Computed values

| formula | space group | method | result |
|---|---|---|---|
| CsTe2F9 | P-1 | r²SCAN+rVV10 | unit-cell volume 410.9 Å³; number of atoms in the cell 24 |
| NaYI3 | P6_322 | r²SCAN+rVV10 | conventional cell volume 371.0 Å³; number of atoms in the cell 10 |
| YScFe4 | F-43m | GGA-PBEsol | unit cell volume (24 atoms) 341.2 Å³; volume per atom 14.22 Å³ |
| SrCaCu2 | Amm2 | BEEF-vdW | unit cell volume 216.3 Å³; number of formula units Z 2 |
| TaNbAsP3 | Cm | HSE | volume of the conventional unit cell 195.3 Å³; number of formula units Z 2 |
| NbRu2Ti | Fm-3m | GGA-PBEsol | unit-cell volume 236.8 Å³; number of atoms in the cell 16 |
| ordered Mg0.5Zn0.375Hg0.125Se0.25Te0.75 | Cm | GGA-PBE | unit cell volume (32 atoms) 992.5 Å³ |
| Mo2Ni | I4/mcm | vdW-DF | unit cell volume 176.1 Å³; number of atoms in the cell 12; volume per atom 14.68 Å³ |
| NaBeAs | P6_3/mmc | r²SCAN | volume of the conventional unit cell (Z = 2) 111.4 Å³; volume per atom 18.56 Å³ |
| NbSn3Se6Te2 | P3m1 | rev-vdW-DF2 | cell volume V 309.6 Å³; number of atoms in the cell 12; volume per atom 25.80 Å³ |
| MgBeGe2P4 | I-4 | PET-OMAD-S (machine-learned potential) | volume of the unit cell 312.5 Å³; number of formula units Z 2 |
| 3R-copper indium oxide | - | PET-MAD-S 1.6+D3(BJ) (machine-learned potential) | cell volume V (hexagonal axes, 12 atoms) 162.0 Å³; volume per atom 13.50 Å³ |
| Ca4N2HI | R-3m | r²SCAN+SOC | cell volume V (hexagonal axes) 463.8 Å³; number of formula units Z 3 |
| fcc tin | - | LDA | cell volume 104.2 Å³; number of atoms in the cell 4 |
| Ni2BeSi2 | P-3m1 | r²SCAN | volume of the conventional unit cell (Z = 1) 56.05 Å³ |
| BiAgSeS | P3m1 | AM05 | volume of the conventional unit cell 304.4 Å³; number of atoms in the cell 12 |